{"compound": "tetragonal Sr2HfTiO6", "space_group": "P4/mmm, No. 123", "method": "DFT (PBEsol)", "volume of the conventional unit cell (10 atoms) [Å³]": 128.4, "volume per atom [Å³]": 12.84}